When ordered Hf0.8Ti0.2C (I4/m, tetragonal) is calculated with r²SCAN, the E_hull is 34 meV per atom, the cohesive energy is 7.85 eV per atom, the D(E_F) is 0.12 per eV per atom, the Sommerfeld constant without mass enhancement is 0.56 mJ/(mol K²), the ρ is 11.31 g/cm3 and the heat of formation with spin-orbit effects included is -1.032 eV per atom.
We ran r²SCAN on Ba2Au2Sn (C2/c, monoclinic) and found that its E_hull is 38 meV per atom, its cohesive energy is 3.63 eV per atom, its D(E_F) is 0.20 per eV per atom, its Sommerfeld constant without mass enhancement is 2.30 mJ/(mol K²), its ρ is 8.64 g/cm3 and its heat of formation with spin-orbit effects included is -0.787 eV per atom.
When YCu4P3 (P4/nmm) is calculated with r²SCAN, the E_hull is 61 meV per atom, the cohesive energy is 4.24 eV per atom, the D(E_F) is 0.14 per eV per atom, the Sommerfeld constant without mass enhancement is 2.56 mJ/(mol K²) and the ρ is 6.20 g/cm3.
We ran r²SCAN on Pd2SbTe (P-6m2, hexagonal) and found that its E_hull is 7 meV per atom, its cohesive energy is 3.65 eV per atom, its D(E_F) is 0.49 per eV per atom, its Sommerfeld constant without mass enhancement is 4.56 mJ/(mol K²), its ρ is 9.03 g/cm3 and its heat of formation with spin-orbit effects included is -0.390 eV per atom.